First-principles data

| Crystal | Symmetry | Theory | Result |
|---|---|---|---|
| MgBeSe2 | Pmc21 | PET-OMat-S+D3(BJ) (machine-learned potential) | unit-cell volume 167.7 Å³; number of atoms in the cell 8 |
| Ba4 Mn3 O12 Y1 | R3̄m | r2SCAN meta-GGA | unit-cell volume (hexagonal axes, Z = 3) 826.2 Å³ |
| Au1 Na5 O3 | C2/m | r2SCAN meta-GGA | unit-cell volume 272.2 Å³; number of atoms in the cell 18; volume per atom 15.12 Å³ |
| In2 Mg3 Ti3 | Amm2 | HSE06 hybrid DFT | unit-cell volume (Z = 2) 312.3 Å³ |
| Fe1 I6 Li1 Ru1 | P312 | r2SCAN meta-GGA | unit-cell volume (9 atoms) 298.1 Å³; volume per atom 33.12 Å³ |
| Al2 C1 N1 Nb4 | P3̄1m | r2SCAN meta-GGA | unit-cell volume 343.5 Å³; number of atoms in the cell 24 |
| ICl | P21/c | vdW-DF2 | unit-cell volume (Z = 8) 605.4 Å³ |
| Cd3 O8 Sn5 | Fmm2 | rev-vdW-DF2 | unit-cell volume (Z = 4) 1130 Å³; volume per atom 17.66 Å³ |
| monazite-type strontium selenate | - | BEEF-vdW | unit-cell volume (24 atoms) 374.6 Å³ |
| Cd2PbO4 | Pbam | SevenNet-l3i5 (machine-learned potential) | unit-cell volume 197.8 Å³; number of formula units Z 2; volume per atom 14.13 Å³ |
| Lu2 S2 Se1 | Fddd | r2SCAN+rVV10 | unit-cell volume (Z = 16) 1970 Å³ |
| Fe3 Sn7 | Im3̄m | r2SCAN meta-GGA | unit-cell volume (40 atoms) 839.6 Å³; volume per atom 20.99 Å³ |
| Cs6 Nb1 Po8 Ta1 | P4̄3m | r2SCAN meta-GGA | unit-cell volume 827.4 Å³; number of formula units Z 1; volume per atom 51.71 Å³ |
| β-indium(II) selenide | - | r2SCAN+D3(BJ)-ATM | unit-cell volume (8 atoms) 238.9 Å³ |
| Ge1 Hg1 S2 | P3̄m1 | r2SCAN meta-GGA | unit-cell volume 91.69 Å³; number of formula units Z 1 |
| LaOI | P4/nmm | PBE+D3(BJ) | unit-cell volume 153.9 Å³; number of atoms in the cell 6 |